When NiCuAl₂ in P4/mmm, No. 123 (on the lattice of PtCuAl2) is calculated with DFT (PBE), the density of states within about 0.2 eV of the Fermi level is 0.257 states/eV per atom, the mean Fermi velocity is 9.097 10⁵ m/s and the largest spin moment on one atom is 0.000 μB.
We ran DFT (r2SCAN) on Na8Cd3S7 in Cm and found that its volume is 24.2 Å³/atom.
We ran PET-OMat-S+D3(BJ) (machine-learned potential) on a 2D sheet of Sn₃GeS₄Se₄ in P3m1, No. 156 (2 layers) and found that its cleavage energy is 0.35 J/m2.
We ran hybrid DFT (HSE06) on SnSiP₂ in I4̄2d, No. 122 and found that its theoretical band gap is 0.00 eV.